Simulation summary

compound	space group	method	interband ε2 (3 eV)	interband ε2 (5 eV)
Pd6GaAl	P4/mmm	r²SCAN	14	6.0
LaNi5In7	Imm2, #44	r²SCAN	18	9.2